DFT results

Crystal & Symmetry & Case & Functional & Remark & Result \\
\hline
tetragonal ZrO$_{2}$ & P4$_{2}$/nmc & interstitial silver & hybrid DFT (HSE06) & further charges may be stable & ε(+3/+1) − E$_{v}$ 1.36 eV; E$_{c}$ − ε(+3/+1) 4.36 eV; ε(+1/−1) − E$_{v}$ 4.96 eV; E$_{c}$ − ε(+1/−1) 0.76 eV \\
rhombohedral Re$_{6}$Se$_{7}$I$_{4}$ & R3c & rhenium vacancy, Wyckoff 18b, (x, y, z) = (0.16, 0.02, 0.57) & hybrid DFT (HSE06) & further charges may be stable & ε(+1/0) − E$_{v}$ 0.39 eV; E$_{c}$ − ε(+1/0) 2.10 eV; ε(0/−1) − E$_{v}$ 1.20 eV; E$_{c}$ − ε(0/−1) 1.29 eV; ε(−1/−2) − E$_{v}$ 1.87 eV; E$_{c}$ − ε(−1/−2) 0.62 eV \\